DFT results

| Formula | Space group | Method | Result |
|---|---|---|---|
| Mg4Al3 | C2/m | r²SCAN | Bader partial charge averaged over Mg sites 1.40 e; Bader partial charge averaged over Al sites -1.87 e |
| tetragonal Ga$_3$Y$_4$Zn | P4/mmm | r²SCAN | nearest-neighbour Y–Ga distance 3.08 Å; nearest-neighbour Y–Zn distance 3.08 Å |